DFT results

1. InZnLa14 (No. 123): r2SCAN meta-GGA 5d-projected local density of states at the Fermi level per eV per lanthanum atom 0.88, 4f-projected local density of states at the Fermi level per eV per lanthanum atom 0.099, 3d-projected local density of states at the Fermi level per eV per zinc atom 0.009, 5s-projected local density of states at the Fermi level per eV per indium atom 0.014, 5p-projected local density of states at the Fermi level per eV per indium atom 0.57
2. RhZr2As (No. 38): r2SCAN meta-GGA 4d-projected local density of states at the Fermi level per eV per zirconium atom 1.04, 4d-projected local density of states at the Fermi level per eV per rhodium atom 0.62, 4s-projected local density of states at the Fermi level per eV per arsenic atom 0.016, 4p-projected local density of states at the Fermi level per eV per arsenic atom 0.095
3. Ag4SF2 (No. 11): r2SCAN meta-GGA 4d-projected local density of states at the Fermi level per eV per silver atom 0.009, 3p-projected local density of states at the Fermi level per eV per sulfur atom 0.050, 2p-projected local density of states at the Fermi level per eV per fluorine atom 0.002
4. PtNi3Sr2Sb4 (No. 115): r2SCAN meta-GGA 4d-projected local density of states at the Fermi level per eV per strontium atom 0.36, 3d-projected local density of states at the Fermi level per eV per nickel atom 0.68, 5d-projected local density of states at the Fermi level per eV per platinum atom 0.43, 5s-projected local density of states at the Fermi level per eV per antimony atom 0.063, 5p-projected local density of states at the Fermi level per eV per antimony atom 0.42
5. In3ZnLa8 (No. 36): r2SCAN meta-GGA 5d-projected local density of states at the Fermi level per eV per lanthanum atom 1.24, 4f-projected local density of states at the Fermi level per eV per lanthanum atom 0.14, 3d-projected local density of states at the Fermi level per eV per zinc atom 0.029, 5s-projected local density of states at the Fermi level per eV per indium atom 0.037, 5p-projected local density of states at the Fermi level per eV per indium atom 0.40
6. CrMo14W (No. 123): r2SCAN meta-GGA 5d-projected local density of states at the Fermi level per eV per tungsten atom 0.30, 4d-projected local density of states at the Fermi level per eV per molybdenum atom 0.43, 3d-projected local density of states at the Fermi level per eV per chromium atom 0.67
7. Rh2Sc3Ge3 (No. 63): r2SCAN meta-GGA 3d-projected local density of states at the Fermi level per eV per scandium atom 0.53, 4d-projected local density of states at the Fermi level per eV per rhodium atom 0.53, 4s-projected local density of states at the Fermi level per eV per germanium atom 0.013, 4p-projected local density of states at the Fermi level per eV per germanium atom 0.27
8. RhCa2Ba (No. 63): r2SCAN meta-GGA 5d-projected local density of states at the Fermi level per eV per barium atom 0.80, 3d-projected local density of states at the Fermi level per eV per calcium atom 0.33, 4d-projected local density of states at the Fermi level per eV per rhodium atom 0.25
9. Ni3CoSi4 (No. 11): r2SCAN meta-GGA 3d-projected local density of states at the Fermi level per eV per cobalt atom 0.45, 3d-projected local density of states at the Fermi level per eV per nickel atom 0.26, 3p-projected local density of states at the Fermi level per eV per silicon atom 0.15
10. ordered ScMg0.5Zn0.5Rh2 (No. 166): r2SCAN meta-GGA 3d-projected local density of states at the Fermi level per eV per scandium atom 0.31, 4d-projected local density of states at the Fermi level per eV per rhodium atom 0.39, 3d-projected local density of states at the Fermi level per eV per zinc atom 0.010
11. GaZnAu2Mg (No. 156): r2SCAN meta-GGA 5d-projected local density of states at the Fermi level per eV per gold atom 0.050, 3d-projected local density of states at the Fermi level per eV per zinc atom 0.005, 4s-projected local density of states at the Fermi level per eV per gallium atom 0.052, 4p-projected local density of states at the Fermi level per eV per gallium atom 0.42
12. Zr5InPb3 (P63/mcm): r2SCAN meta-GGA 4d-projected local density of states at the Fermi level per eV per zirconium atom 0.84, 5s-projected local density of states at the Fermi level per eV per indium atom 0.009, 5p-projected local density of states at the Fermi level per eV per indium atom 0.34, 6s-projected local density of states at the Fermi level per eV per lead atom 0.012, 6p-projected local density of states at the Fermi level per eV per lead atom 0.13